{"formula": "VSe2", "sg": "P42/mnm", "xc": "r2SCAN", "remark": "doubtful: it relaxed to a cell whose proportions differ from the given one's by over 8%", "cell volume [Å³]": 129.2, "number of formula units Z": 2}
{"formula": "NiHfSi2", "sg": "Pmn2_1, no. 31", "xc": "HSE06", "cell volume (Z = 2) [Å³]": 111.8, "volume per atom [Å³]": 13.97}